Computed values

* ZrNi4Te in F-43m: DFT-r2SCAN conventional cell volume 333.4 Å³, number of atoms in the cell 24, volume per atom 13.89 Å³
* TbCu₃S₃ in R-3: DFT-r2SCAN conventional cell volume (hexagonal axes) 735.8 Å³, number of atoms in the cell 42
* LaNi2Ga4 in Pnma: DFT-r2SCAN conventional cell volume 472.6 Å³, number of atoms in the cell 28, volume per atom 16.88 Å³
* YRu₂Ge₂ in I4/mmm: PET-OMat-S (machine-learned potential) conventional cell volume (Z = 2) 179.4 Å³, volume per atom 17.94 Å³
* HgZn₂S₂Se in Cm: MACE-MPA-0+D3(BJ) (machine-learned potential) conventional cell volume (Z = 2) 269.1 Å³
* BaNi₂P₂O₈ in R-3: DFT-r2SCAN conventional cell volume (hexagonal axes) 464.7 Å³, number of atoms in the cell 39
* AlB2-type magnesium diboride in P6/mmm: optB88-vdW conventional cell volume 28.74 Å³, number of atoms in the cell 3, volume per atom 9.580 Å³
* EuAg2SnSe4 in I222: r2SCAN+rVV10 conventional cell volume (16 atoms) 414.7 Å³